Y4Cu2ZnAl (R-3m, #166)
functional: r2SCAN meta-GGA
number of 3p electrons per aluminum atom in filled states: 2.6
occupied Al 3p band center relative to the Fermi level: -1.82 eV